rhombohedral Co2Pd2Ni3 (#160)
functional: PBEsol+DMFT
Sommerfeld parameter γ: 147.00 mJ/(mol K²)

monoclinic La2Mo2C3 (#12), biaxial ε∥ = +1.5%, (100) plane
functional: PBEsol+DMFT
Sommerfeld parameter γ: 4.760 mJ/(mol K²)

tetragonal CrCo3 (#139), (001) plane strained biaxially by +1%, remaining dimensions unchanged
functional: PBEsol+DMFT
Sommerfeld parameter γ: 29.256 mJ/(mol K²)

orthorhombic ZrCrSi4C6 (#25), -2% [001] uniaxial strain
functional: PBEsol+DMFT
Sommerfeld parameter γ: 13.98 mJ/(mol K²)